Compound & Space group & Theory & Remark & Result \\
\hline
AcBaIO$_2$ & I4mm, No. 107 & r2SCAN & - & unit-cell volume 274.3 Å³; number of atoms in the cell 10; volume per atom 27.43 Å³ \\
GeNiO$_4$Zn & P4$_1$22, No. 91 & r2SCAN+U & - & unit-cell volume (28 atoms) 284.2 Å³; volume per atom 10.15 Å³ \\
Au$_2$InPd & I-4m2, No. 119 & HSE06 & - & unit-cell volume (8 atoms) 140.1 Å³ \\
BaF$_6$SrTl$_2$ & P4mm, No. 99 & HSE06 & - & unit-cell volume (10 atoms) 215.8 Å³ \\
MgSe$_2$Zn & R3m, No. 160 & LDA & - & unit-cell volume (hexagonal axes) 279.8 Å³; number of formula units Z 3 \\
alpha-PbO2-type SnO2 & Pbcn & r2SCAN+D3(BJ)-ATM & - & unit-cell volume (12 atoms) 141.6 Å³ \\
Pb$_4$Pd$_3$ & R-3m, No. 166 & PBEsol & - & unit-cell volume (hexagonal axes) 482.2 Å³; number of formula units Z 3 \\
Au2O3 & Fdd2 & CHGNet 0.3.0 (machine-learned potential) & - & unit-cell volume 566.9 Å³; number of formula units Z 8; volume per atom 14.17 Å³ \\
MgNiO$_2$ & P4/mmm, No. 123 & r2SCAN+U+rVV10 & - & unit-cell volume (Z = 1) 36.44 Å³ \\
FeLa$_2$O$_6$Pd & R-3, No. 148 & PET-OMat-S (machine-learned potential) & not the ground state & unit-cell volume (hexagonal axes, Z = 3) 381.4 Å³ \\
GeSi$_3$ & C2, No. 5 & GFN1-xTB (tight binding) & - & unit-cell volume (16 atoms) 378.7 Å³ \\
As$_2$BaFe$_4$P$_2$Sr & Amm2, No. 38 & r2SCAN & - & unit-cell volume 359.0 Å³; number of atoms in the cell 20 \\
F$_3$LiSr$_2$Te & P4/nmm, No. 129 & r2SCAN & - & unit-cell volume (Z = 2) 272.7 Å³ \\
Gd6FeBi2 & P-62m & r2SCAN & - & unit-cell volume 261.7 Å³; number of atoms in the cell 9; volume per atom 29.08 Å³ \\
N$_3$Nb$_2$Ti & I4/mmm, No. 139 & MACE-MPA-0 (machine-learned potential) & - & unit-cell volume 125.7 Å³; number of formula units Z 2; volume per atom 10.48 Å³ \\
Mg2Ag6Ga & P42/mnm & r2SCAN & - & unit-cell volume (Z = 2) 309.4 Å³ \\
Ga$_3$Ta$_2$ & P-1, No. 2 & r2SCAN & - & unit-cell volume 81.51 Å³; number of formula units Z 1 \\
Ga6Al2Se5S3 & P3m1 & rev-vdW-DF2 & - & unit-cell volume 379.6 Å³; number of formula units Z 1 \\
beta-CW & - & SevenNet-l3i5 (machine-learned potential) & - & unit-cell volume (8 atoms) 84.65 Å³ \\
I$_4$STl$_6$ & P4/mnc, No. 128 & PBEsol & - & unit-cell volume (Z = 2) 783.6 Å³ \\
CoMo & Pm-3m, No. 221 & RPBE & - & unit-cell volume (Z = 1) 27.64 Å³ \\
Au$_3$NPd & Pm-3m, No. 221 & HSE12s+SOC & - & unit-cell volume (5 atoms) 77.02 Å³ \\
Ca3Ag3P2As & P-62m & PET-MAD-S 1.6 (machine-learned potential) & - & unit-cell volume 183.5 Å³; number of formula units Z 1 \\
B$_2$NSb & P-6m2, No. 187 & rev-vdW-DF2 & - & unit-cell volume 61.59 Å³; number of atoms in the cell 4 \\
Co$_6$Sn$_3$TiZr$_2$ & Immm, No. 71 & r2SCAN & - & unit-cell volume 357.0 Å³; number of formula units Z 2; volume per atom 14.88 Å³ \\
BeRu$_3$U$_2$ & R-3m, No. 166 & r2SCAN & - & unit-cell volume (hexagonal axes, Z = 3) 284.6 Å³ \\
PbCd4Te5 & R3m & PET-OMat-S (machine-learned potential) & - & unit-cell volume (hexagonal axes) 1157 Å³; number of atoms in the cell 30 \\
O$_7$SnTiW & P2$_1$/c, No. 14 & r2SCAN+rVV10 & - & unit-cell volume (Z = 4) 456.8 Å³ \\
Ag$_6$Al$_5$Cu$_3$Sn & Fmm2, No. 42 & r2SCAN+D3(BJ) & - & unit-cell volume 951.7 Å³; number of formula units Z 4 \\
CaCu$_2$GaGe & Imm2, No. 44 & r2SCAN & - & unit-cell volume 173.5 Å³; number of atoms in the cell 10 \\
As$_2$Ga$_3$InSb$_2$ & Pm, No. 6 & PBE & - & unit-cell volume (8 atoms) 227.9 Å³ \\
Fe$_5$O$_{16}$P$_4$ & P-1, No. 2 & HSE06 & - & unit-cell volume 311.5 Å³; number of atoms in the cell 25; volume per atom 12.46 Å³ \\